crystal	symmetry	functional	remark	result
orthorhombic BaNb2O6	No. 20	DFT-r2SCAN	signs depend on the cell's orientation	piezoelectric constant e14 -0.18 C/m²; piezoelectric constant e25 -0.07 C/m²; piezoelectric constant e36 -0.14 C/m²
BiZn2SbO6	No. 146	DFT-r2SCAN	signs depend on the cell's orientation	piezoelectric constant e11 -0.02 C/m²; piezoelectric constant e14 0.04 C/m²; piezoelectric constant e15 -0.47 C/m²; piezoelectric constant e22 -0.09 C/m²; piezoelectric constant e31 -0.64 C/m²; piezoelectric constant e33 -2.16 C/m²
La4O4Se3	No. 38	DFT-r2SCAN	signs depend on the cell's orientation	piezoelectric constant e15 1.47 C/m²; piezoelectric constant e24 -0.01 C/m²; piezoelectric constant e31 0.23 C/m²; piezoelectric constant e32 -0.04 C/m²; piezoelectric constant e33 0.04 C/m²
SrGaGeH	No. 156	DFT-r2SCAN	signs depend on the cell's orientation	piezoelectric constant e15 0.21 C/m²; piezoelectric constant e22 0.19 C/m²; piezoelectric constant e31 -0.29 C/m²; piezoelectric constant e33 0.02 C/m²